compound & space group & method & remark & total magnetic moment per formula unit [μB] \\
\hline
C15b Ni5Hf & - & HSE06 & - & 2.02 \\
Al9Co2Na & P6/mmm & r²SCAN & - & 0.00 \\
Ti2Cr2CuTe8 & Imm2 & PBEsol & another spin order may be lower & 5.79 \\
Ba2CaAl2Si2 & Immm & PBE & - & 0.00 \\
CaAg2Te2 & P-3m1 & HSEsol & - & 0.00 \\
CuNi5 & Cm & PBEsol & another spin order may be lower & 2.90 \\
Na2Si2O5 & I4/m & r²SCAN & - & 0.00 \\
Co4Cr & I4/m & r²SCAN & doubtful & 4.37 \\
Sn3Pt2PdYbLa2 & Amm2 & r²SCAN & - & 0.00 \\
Ta3Sb4 & I4/mmm & r²SCAN+rVV10 & - & 0.00 \\
GaCu2S2Br & I-4m2 & r²SCAN+rVV10 & - & 0.00 \\
InMnSb2 & I-42d & r²SCAN & - & 4.0 \\
wurtzite ZnO & P63mc & HSE06 & - & 0.00 \\
YBa2O3F & P4/nmm & r²SCAN & - & 0.00 \\
Ba4RbO4 & I4/m & r²SCAN & the magnetic order is undecided & 0.93 \\
NbLi3O4 & C2 & PBE0 & - & 0.00 \\
Fe4Mo & I4/m & PBEsol+SOC & - & 8.18 \\
AuAgTi & I4mm & BEEF-vdW & another spin order may be lower & 0.57 \\
Hf20KHTe8 & Pm & r²SCAN+rVV10 & - & 0.00 \\
ZnV2N & P63/mmc & r²SCAN & - & 0.00 \\
ZnSi2PN5 & Cmc21 & r²SCAN & - & 0.00 \\
LiNbO3-type FeTiO3 & - & mBJ & - & 0.00 \\
TlZr4C3 & R-3m & r²SCAN & - & 0.00 \\
YRu3B2 & P6/mmm & r²SCAN & - & 0.00 \\
Sc3Au5 & P4/mmm & r²SCAN & - & 0.00 \\
Ru3TmB2 & P6/mmm & PBE & 4f moments left out & 0.00 \\
VMgO2 & R-3m & r²SCAN+U & - & 0.00 \\
V3O5F & Pmn21 & PBE & - & 4.00 \\
Li8Pd9Pb3 & R-3m & PBE & - & 0.00 \\
Sc2MgK2S5 & P3m1 & r²SCAN+rVV10 & - & 0.00 \\
Ag2NiIr2 & R-3m & r²SCAN & another spin order may be lower & 0.62 \\
Cu4Co3 & I4mm & r²SCAN & another spin order may be lower & 5.50 \\